Mg6Pd2Ga (P-3m1); HISS; unit cell volume: 164.3 Å³; number of formula units Z: 1; volume per atom: 18.26 Å³
LiNbO3-type FeInO3; SevenNet-l3i5 (machine-learned potential) (remark: not the ground state); unit cell volume (hexagonal axes): 353.6 Å³; number of atoms in the cell: 30